[r2SCAN] cubic perovskite cesium lead trichloride: a = 5.667 angstrom, volumetric mass density = 4.073 g/cm^3, mean distance to the closest neighbouring atom = 3.068 angstrom, minimum distance from Cl to its nearest neighbors = 2.834 angstrom, distance from Cl to its farthest first-shell neighbor = 2.834 angstrom; vs measured: a = 5.605 Å (cubic), density = 4.168 g/cm³ (cubic perovskite, 323 K, X-ray)
[HSE06] chalcopyrite ZnGeSb₂: theoretical smallest valence-to-conduction band separation at the same k-point = 0.61 eV
[HSE06] alpha-NaFeO2-type potassium bismuth disulfide, vacancy on the Bi sublattice (remark: further charges may be stable): transition level ε(3+/+) measured down from the CBM = 1.22 eV, transition level ε(+/3−) measured from the VBM = 1.19 eV, transition level ε(+/3−) measured down from the CBM = 0.95 eV
[r2SCAN+SOC] AgGaP₂S₆ (C2, no. 5): intrinsic S at 900 K = -335 μV/K
[r2SCAN] V2Co2GaSb (I-42d): number of 4p electrons per gallium atom in filled states = 2.6, VBM-referenced center of mass of the occupied Ga 4p partial DOS = -2.21 eV, number of 5s electrons per antimony atom in filled states = 1.5, VBM-referenced center of mass of the occupied Sb 5s partial DOS = -10.18 eV, number of 5p electrons per antimony atom in filled states = 3.7, VBM-referenced center of mass of the occupied Sb 5p partial DOS = -3.71 eV
[r2SCAN] YRhGaAl₄ (P4/mmm, no. 123): Y 4d PDOS at EF (states/eV/Y atom) = 0.40, Rh 4d PDOS at EF (states/eV/Rh atom) = 0.22, Ga 4s PDOS at EF (states/eV/Ga atom) = 0.007, Ga 4p PDOS at EF (states/eV/Ga atom) = 0.18, Al 3p PDOS at EF (states/eV/Al atom) = 0.19
[HSE06] Sc₃CoAl₃Ge₂ (P6̄2m, no. 189): wavenumber of the lowest-lying optical phonon at the Brillouin zone centre (negative if imaginary) = 177.4 1/cm
[r2SCAN] La2In8Al (P4/mmm): Re εr at 633 nm wavelength = -18, dielectric loss factor ε″ at 633 nm wavelength = 20